| formula | space group | theory | density of states at the Fermi level [per eV per atom] |
|---|---|---|---|
| Y3RuGe2 | Pnma | DFT-r2SCAN | 0.58 |
| CaLa5Mg4 | P4/mmm | DFT-r2SCAN | 0.84 |
| Mg14NiZn | P-6m2 | DFT-r2SCAN | 0.33 |
| Ti2Mn3Ge | P63/mmc | DFT-r2SCAN | 0.58 |
| Tl3NpTi2Te6 | C2/m | r²SCAN+rVV10 | 0.028 |
| AuBi2As | R3m | r²SCAN+rVV10 | 0.38 |
| Ba4SbBr3 | P2/c | r²SCAN+rVV10 | 0.48 |
| ZrTaMn4 | R3m | DFT-r2SCAN | 0.63 |
| Sr2Zn5Si | Cmcm | DFT-r2SCAN | 0.59 |